Simulation summary

rev-vdW-DF2 predicts that corundum-type V2O3 (space group R-3c) (remark: in its own antiferromagnetic order) has a magnetic moment of 0.00 μ_B/atom. r2SCAN meta-GGA gives the (0 1 0) face of orthorhombic Sc3FeC4 (space group Immm) (4.3 Å film) a magnetic moment of 0.08 μ_B/atom. PBEsol+SOC predicts that NaPbMnH6 (space group F-43m) has a magnetic moment of 0.22 μ_B/atom. DFT (PBEsol) gives tetragonal Hf2V2CN3 (space group P4/mmm) (remark: doubtful) a magnetic moment of 0.16 μ_B/atom. r2SCAN meta-GGA predicts that TmZnIn (space group P63/mmc) has a magnetic moment of 0.49 μ_B/atom. r2SCAN meta-GGA gives orthorhombic ordered In0.5Al0.5N (space group Pmc21) a magnetic moment of 0.00 μ_B/atom. r2SCAN meta-GGA predicts that triclinic Ag2CuAuF6 (space group P-1) has a magnetic moment of 0.00 μ_B/atom. DFT-LDA predicts that triclinic C12H10CuN12 (space group P-1) (+1.5% biaxial strain in the (001) plane) has a magnetic moment of 0.03 μ_B/atom.